DFT results

According to B1WC, rhombohedral MgCdZn₂S₄ [R3m, rhombohedral] (-2.4% uniaxial strain along [11-20]) has a theoretical Eg^dir of 2.587 eV.
At the r2SCAN meta-GGA level, orthorhombic Sr₄InSi₃ [Pmm2, orthorhombic] shows an EFG tensor eigenvalue Vzz for In of -4.24 ×10²¹ V/m², a η of the EFG at In of 0.04, an abs(CQ) for In of 79.2 MHz and a highest ν_NQR(In) of 13.2 MHz.
According to r2SCAN+rVV10 with HSE06 band edges, titanium (0001) (P6₃/mmc)/gallium selenide (0001) (P6₃/mmc) (remark: this method failed a lab check: a barrier's change between two metals on one substrate) has an n-type SBH of 1.71 eV and a p-type SBH of 0.0819 eV.
According to r2SCAN meta-GGA, tetragonal CeCuOS [P4/nmm, tetragonal] has an electron effective mass m* of 1.30 m₀.
According to r2SCAN+rVV10 with HSE06 band edges, an aluminum dopant on a silicon site in tetragonal SiSe₂ [I4/mcm, tetragonal] (in the growth that favours it most) has an E_form at the VBM (q = +1) of 1.36 eV, an E_form at the VBM (q = 0) of 0.76 eV and an E_form at the VBM (q = -1) of 1.51 eV.
At the PBE0@PBE level, rocksalt PbTe [Fm3̄m, cubic] shows a theoretical Eg^dir of 1.701 eV. Measurements on it find a smallest direct gap of 0.32 eV (rocksalt, 300 K).
At the r2SCAN meta-GGA level, orthorhombic Nb₅Rh₆Pd [Immm, orthorhombic] shows a real dielectric function ε1(633 nm) of -1.7 and an absorptive part ε2 of the complex permittivity for 633 nm light of 33.
At the r2SCAN+rVV10 level, 3R-MoSeS (at 300 K) shows a median phonon mean free path for heat conduction of 140 nm, a median vg (heat carriers) of 3.2 km/s and a median relaxation time τ of the heat carriers of 32 ps.
At the r2SCAN meta-GGA level, rhombohedral Sr₃NpO₆ [R3̄, rhombohedral] (remark: the magnetic order is undecided) shows a maximum on-site magnetic moment of 1.04 μB, a saturation magnetization of 0.00 T and an energy change from FM to the most stable non-FM ordering of 0.0 meV per magnetic atom.
At the DFT (PBEsol) level, tetragonal BaIn [I4/mmm, tetragonal] shows a volume of 35.3 A^3/atom.
According to r2SCAN+rVV10, the lanthanum oxide (0001) (P3̄m1)/ditellurium pentoxide (001) (P2₁) interface has a work of separation (WoS) of 1.15 J/m^2, a shortest distance across the interface of 1.92 Å and a potential step due to the interface dipole of -1.76 eV.
At the r2SCAN meta-GGA level, trigonal Ti₃Ir₂Zn [P3̄m1, trigonal] shows a Ti–Ir nearest-neighbor distance of 2.59 Å and a Ti–Zn nearest-neighbor distance of 2.71 Å.
According to r2SCAN meta-GGA, orthorhombic MoPd [Pmma, orthorhombic] has an unscreened Drude plasma frequency ħω_p of 5.45 eV, a lowest principal unscreened plasma frequency of 3.80 eV, a first (lowest) plasmon energy of 10.48 eV, a solar absorptance αs (opaque) of 35 %, a visible light transmittance of a 10 nm film of 13 % and a hyperbolic spectral bandwidth Δ(ħω) of 0.00 eV.
At the HSE06 with spin–orbit coupling level, a gallium nitride/Al₀.₂₅Ga₀.₇₅N heterostructure, coherently strained to (101̄0)-oriented GaN (remark: this method failed a lab check: barrier for holes) shows a valence band offset of GaN with respect to Al₀.₂₅Ga₀.₇₅N of 0.155 eV.
At the r2SCAN meta-GGA level, rhombohedral GdSb₅O₁₂ [R3̄m, rhombohedral] shows an energy above the convex hull of 21 meV per atom, an atomisation energy per atom of 4.66 eV per atom, a crystal density of 6.46 g/cm³ and a SOC-corrected formation energy of -1.825 eV per atom.
According to r2SCAN meta-GGA, Sc9HfAl2 [P4/mmm] has a compression modulus of 65 GPa.